First-principles data

La3AsO3 (space group R-3); DFT (r2SCAN); first-neighbor distance r(La–O): 2.39 Å; first-neighbor distance r(La–As): 3.10 Å
CeRh6Si4 (space group No. 187); DFT (r2SCAN); first-neighbor distance r(Rh–Si): 2.40 Å; first-neighbor distance r(Ce–Rh): 3.06 Å
Sc2SiSe (space group No. 63); DFT (r2SCAN); Si–Si nearest-neighbor distance: 2.52 Å; first-neighbor distance r(Sc–Se): 2.70 Å; first-neighbor distance r(Sc–Si): 2.72 Å
Mg4FeO5 (space group No. 2); r²SCAN+U; first-neighbor distance r(Fe–O): 2.06 Å; first-neighbor distance r(Mg–O): 2.09 Å
ScInO2Cl2 (space group No. 25); r²SCAN+rVV10; first-neighbor distance r(Sc–O): 2.08 Å; first-neighbor distance r(In–O): 2.12 Å; first-neighbor distance r(In–Cl): 2.51 Å; first-neighbor distance r(Sc–Cl): 2.51 Å
Mg3HfAu4 (space group No. 123); DFT (r2SCAN); first-neighbor distance r(Mg–Au): 2.82 Å; first-neighbor distance r(Hf–Au): 2.92 Å
Rb3CeU2Te6 (space group No. 12); r²SCAN+rVV10; first-neighbor distance r(U–Te): 3.20 Å; first-neighbor distance r(Ce–Te): 3.22 Å; first-neighbor distance r(Rb–Te): 3.63 Å
CrFeB (space group No. 189); DFT (r2SCAN); first-neighbor distance r(Fe–B): 2.05 Å; first-neighbor distance r(Cr–B): 2.26 Å
Rb2BaHgF8 (space group No. 10); DFT (r2SCAN); first-neighbor distance r(Hg–F): 2.07 Å; first-neighbor distance r(Ba–F): 2.61 Å; first-neighbor distance r(Rb–F): 2.74 Å
CaCu4Ga (space group No. 65); DFT (r2SCAN); first-neighbor distance r(Cu–Ga): 2.50 Å; Cu–Cu nearest-neighbor distance: 2.51 Å; first-neighbor distance r(Ca–Cu): 2.93 Å
CuTaO3F (space group No. 2); r²SCAN+U; first-neighbor distance r(Ta–O): 1.78 Å; first-neighbor distance r(Cu–O): 1.86 Å; first-neighbor distance r(Cu–F): 2.01 Å
Ba3Pt7Ag2 (space group R-3m); DFT (r2SCAN); first-neighbor distance r(Pt–Ag): 2.78 Å; Pt–Pt nearest-neighbor distance: 2.80 Å; first-neighbor distance r(Ba–Pt): 3.21 Å; first-neighbor distance r(Ba–Ag): 3.24 Å
Tl6At5Br (space group No. 12); r²SCAN+rVV10; first-neighbor distance r(Tl–Br): 3.31 Å; first-neighbor distance r(Tl–At): 3.50 Å
CsEuPSe4 (space group No. 11); r²SCAN+rVV10; first-neighbor distance r(P–Se): 2.19 Å; first-neighbor distance r(Eu–Se): 3.07 Å; first-neighbor distance r(Cs–Se): 3.57 Å
Tl2MnCl6 (space group No. 225); r²SCAN+U+rVV10; first-neighbor distance r(Mn–Cl): 2.29 Å; first-neighbor distance r(Tl–Cl): 3.41 Å
AuBiAs (space group No. 156); DFT (r2SCAN); first-neighbor distance r(Au–As): 2.64 Å; first-neighbor distance r(Au–Bi): 2.89 Å
LaRu2P (space group No. 63); DFT (r2SCAN); first-neighbor distance r(Ru–P): 2.36 Å; first-neighbor distance r(La–Ru): 3.09 Å
GdSbO4 (space group No. 14); DFT (r2SCAN); first-neighbor distance r(Sb–O): 1.94 Å; first-neighbor distance r(Gd–O): 2.25 Å
MgRhIr2 (space group No. 74); DFT (r2SCAN); first-neighbor distance r(Mg–Ir): 2.72 Å; first-neighbor distance r(Mg–Rh): 2.72 Å; first-neighbor distance r(Rh–Ir): 2.72 Å
BaIr2AsP (space group No. 107); DFT (r2SCAN); first-neighbor distance r(Ir–P): 2.34 Å; first-neighbor distance r(Ir–As): 2.48 Å; first-neighbor distance r(Ba–P): 3.39 Å
Pd12PtIn3 (space group No. 123); DFT (r2SCAN); Pd–Pd nearest-neighbor distance: 2.78 Å; first-neighbor distance r(Pd–Pt): 2.78 Å; first-neighbor distance r(Pd–In): 2.81 Å
CaPt3Ge (space group No. 99); DFT (r2SCAN); first-neighbor distance r(Pt–Ge): 2.33 Å; first-neighbor distance r(Ca–Pt): 2.97 Å
K2LiCdCl5 (space group No. 36); r²SCAN+rVV10; first-neighbor distance r(Li–Cl): 2.26 Å; first-neighbor distance r(Cd–Cl): 2.54 Å; first-neighbor distance r(K–Cl): 3.03 Å
Li3Y3NpTe8 (space group No. 166); r²SCAN+rVV10; first-neighbor distance r(Li–Te): 3.03 Å; first-neighbor distance r(Np–Te): 3.06 Å; first-neighbor distance r(Y–Te): 3.07 Å
K2DySbTe4 (space group No. 10); r²SCAN+rVV10; first-neighbor distance r(Dy–Te): 3.09 Å; first-neighbor distance r(Sb–Te): 3.09 Å; first-neighbor distance r(K–Te): 3.49 Å
Pb3MgTa2O9 (space group P-3m1); DFT (r2SCAN); first-neighbor distance r(Ta–O): 1.93 Å; first-neighbor distance r(Mg–O): 2.06 Å; first-neighbor distance r(Pb–O): 2.78 Å
Li2BaI4 (space group No. 122); r²SCAN+rVV10; first-neighbor distance r(Li–I): 2.76 Å; first-neighbor distance r(Ba–I): 3.43 Å
Ag2Cr3TaS8 (space group No. 166); DFT (r2SCAN); first-neighbor distance r(Cr–S): 2.41 Å; first-neighbor distance r(Ag–S): 2.43 Å; first-neighbor distance r(Ta–S): 2.46 Å
Sc2Mn3Ni (space group No. 12); DFT (r2SCAN); Mn–Mn nearest-neighbor distance: 2.53 Å; first-neighbor distance r(Mn–Ni): 2.56 Å; first-neighbor distance r(Sc–Ni): 2.98 Å
Ca2Pd6As (space group No. 166); DFT (r2SCAN); first-neighbor distance r(Pd–As): 2.42 Å; first-neighbor distance r(Ca–Pd): 2.96 Å
La4Pd12Ge (space group No. 229); DFT (r2SCAN); first-neighbor distance r(Pd–Ge): 2.49 Å; Pd–Pd nearest-neighbor distance: 2.81 Å; first-neighbor distance r(La–Pd): 3.04 Å
Nb5Ga2Ge (space group No. 140); DFT (r2SCAN); Ga–Ga nearest-neighbor distance: 2.51 Å; first-neighbor distance r(Nb–Ga): 2.63 Å; first-neighbor distance r(Nb–Ge): 2.76 Å